First-principles data

ZrCuGaAl (Pmmm) by r²SCAN -> wavenumber of the lowest-lying optical phonon at the Brillouin zone centre (negative if imaginary) 99.02 cm⁻¹, total EPC strength λ 0.294, electronic mean free path ℓ at 300 K 10.65 nm